Within RPBE, the (0001) surface of ZrTi2N (space group P63/mmc) (slab: large) is found to have a RPBE ΔE_ads(*H) of -1.26 eV, a RPBE Ead(OH) of -2.304 eV and a ΔE_H* − ΔE_OH* from RPBE of 1.04 eV.